DFT results

Within r²SCAN, Ga4Ru2La3 in C2/m, #12 is found to have a heat of formation of -0.6 eV/atom.
Within r2SCAN+rVV10, AcLi2RbSb2 in P-3m1, #164 is found to have an electron effective mass m_n* (density of states) of 4.6 m_0, an effective conduction band density of states (300 K) of 2.5e+20 cm⁻³, an energy difference between the first and second conduction bands of 1.01 eV, a hole eff. mass of 0.46 m_0, a hole DOS mass m_dh of 0.96 m_0 and an effective density of states in the valence band at 300 K of 2.4e+19 cm⁻³.
Within r2SCAN+rVV10, C15H13ClN2O2 in P-1, #2 is found to have a closest H–N contact distance of 1.03 angstrom, a closest C–H contact distance of 1.08 angstrom, a closest C–O contact distance of 1.23 angstrom, a closest C–N contact distance of 1.29 angstrom, a first-neighbor distance r(C–C) of 1.39 angstrom and a closest C–Cl contact distance of 1.74 angstrom.
Within r²SCAN, the 119Sn Mössbauer spectrum of SnAuNi in F-43m, #216 is found to have an isomer shift (IS) at the Sn site relative to CaSnO3 or SnO2 of 1.83 mm/s and a nuclear quadrupole splitting of Sn of 0.00 mm/s.
PaInKCl6 in P-31c, #163 was studied in r2SCAN+rVV10, where its EFG tensor eigenvalue V_zz for K equals 0.85 ×10²¹ V/m², its quadrupole asymmetry parameter for potassium equals 0.00, its magnitude of C_Q(K) equals 1.25 MHz, its highest NQR transition frequency for K equals 0.623 MHz, its EFG tensor eigenvalue V_zz for In equals 2.06 ×10²¹ V/m² and its quadrupole asymmetry parameter for indium equals 0.00.
CdBa5 in C2/m, #12 was studied in PET-OMat-S (machine-learned potential), where its lowest zone-center optical phonon frequency (negative if imaginary) equals 27.16 cm^-1.
Within r²SCAN, Pt4Ni3Si in I4/mmm, #139 is found to have a mean Bader atomic volume of nickel of 9.9 Å^3, a mean Bader atomic volume of platinum of 16.6 Å^3 and a mean Bader atomic volume of silicon of 9.2 Å^3.
Within r2SCAN with hybrid band edges, amorphous B0.6Ti0.4O1.7 on GaAs (remark: a learned potential made the glass; this method failed its lab check) is found to have a conduction band discontinuity (insulator relative to the semiconductor) of 1.27 eV and a valence band discontinuity (barrier for holes) of 4.026 eV.
BiCuO2 in P21/m (at 300 K) was studied in r2SCAN+rVV10, where its v_median of heat carriers along the axis of largest κ equals 1.7 km s⁻¹ and its median relaxation time τ of the heat carriers in the direction of maximum thermal conductivity equals 16 ps.
Within r²SCAN, SnAu4CuMg2 in R-3m, #166 is found to have an EFG tensor eigenvalue V_zz for Mg of 0.53 ×10²¹ V/m², a quadrupole asymmetry parameter for magnesium of 0.00, a magnitude of C_Q(Mg) of 2.57 MHz, a highest NQR transition frequency for Mg of 0.771 MHz, an EFG tensor eigenvalue V_zz for Cu of -0.74 ×10²¹ V/m² and a quadrupole asymmetry parameter for copper of 0.00.
Within HSE, Sc2SbAsO6 in R3m (+1.6% biaxial strain in the (10-10) plane, other dimensions held) is found to have a theoretical direct gap E_g,dir of 5.248 eV, a strain-induced change in total energy of 4.359 meV per atom and a mean in-plane normal stress in the tension-positive convention of 2.876 GPa.
CaGaSn in P63/mmc was studied in r²SCAN, where its stiffness coefficient c11 equals 108 GPa, its stiffness coefficient c12 equals 33.2 GPa, its stiffness coefficient c13 equals 24.8 GPa, its stiffness coefficient c33 equals 61.9 GPa and its stiffness coefficient c44 equals 34.2 GPa.
TaP4S5Cl5 in P-1 was studied in r2SCAN+rVV10, where its EFG tensor eigenvalue V_zz for Ta equals 16.6 ×10²¹ V/m², its quadrupole asymmetry parameter for tantalum equals 0.18, its magnitude of C_Q(Ta) equals 1272 MHz and its highest NQR transition frequency for Ta equals 272 MHz.
Cu6GeTaS8 in P63mc, #186 was studied in r²SCAN, where its S 3p PDOS per atom integrated over occupied states equals 4.7 and its mean energy of the filled sulfur 3p states measured from the Fermi level equals -3.75 eV.
CrCuTe4 in P2/m (+3% biaxial strain in the (100) plane) was studied in r²SCAN, where its longest Cu–neighbour distance in the first coordination sphere equals 2.599 angstrom and its ε_zz (z normal to the (100) plane) equals -1.626 %.
Within r²SCAN, Ir2Ti2Mg(100) in P4/mbm, #127 (11.1 Å film) is found to have an E_surf of 2.3 J m-2.
S on Se's site in β-InSe in P63/mmc (in the growth that favours it most) was studied in r2SCAN+rVV10 with HSE06 band edges, where its formation energy at the VBM for charge state 0 equals 0.06 eV.
Within r²SCAN, beryllium sulfide in P63mc, #186 (remark: signs depend on the cell's orientation) is found to have a second-order non-linear optical coefficient d33 of 3.24 pm/V and a second-order non-linear optical coefficient d31 of -1.49 pm/V.
Within GGA-PBEsol, ScTi5 in P-62m is found to have a lowest zone-center optical phonon frequency (negative if imaginary) of 139.3 cm^-1, a phonon resistivity ρ_ph perpendicular to c at T = 300 K of 56.69 μΩ·cm, a phonon-limited resistivity along the c axis at 300 K of 92.50 μΩ·cm, an electron-phonon coupling constant λ of 0.474 and an average distance an electron travels between collisions at 300 K of 3.022 nm.
GaBrI2 in P-1, #2 (at 8 GPa) was studied in DFT-LDA, where its lowest zone-center optical phonon frequency (negative if imaginary) equals 40.34 cm^-1.
Within r2SCAN+rVV10, BeRb2GeCl6 in R3m, #160 is found to have a Rb 4p PDOS per atom integrated over occupied states of 6.0, an occupied Rb 4p band center relative to the valence band maximum of -10.10 eV, a Ge 4s PDOS per atom integrated over occupied states of 1.8, an occupied Ge 4s band center relative to the valence band maximum of -5.23 eV, a Ge 4p PDOS per atom integrated over occupied states of 1.7 and a Cl 3p PDOS per atom integrated over occupied states of 5.5.
Within r²SCAN, Sn2IrRhTa2 in Pm, #6 is found to have an energy above hull (E_hull) of 0.0 meV per atom, an energy of cohesion of 6.41 eV/atom, a calculated density of 12.62 g/cc and a ΔE_f with SOC of -0.574 eV/atom.
Holes in Ga2ZnTeSe3 in P1, #1 was studied in HSE06+SOC, where its thermopower at 900 K for a doping level of 1e+18 cm⁻³ equals 639 uV/K, its thermopower at 900 K for a doping level of 1e+19 cm⁻³ equals 442 uV/K, its thermopower at 900 K for a doping level of 1e+20 cm⁻³ equals 258 uV/K and its thermopower at 900 K for a doping level of 1e+21 cm⁻³ equals 120 uV/K.
CuNd2CsSe4 in Cmcm, #63 was studied in r2SCAN+rVV10, where its shear elastic modulus equals 25.9 GPa, its Young's modulus of elasticity equals 66.0 GPa, its Poisson ratio equals 0.27, its calculated density equals 5.80 g/cc, its bulk modulus equals 48.5 GPa and its elastic anisotropy index Aᵁ equals 0.39.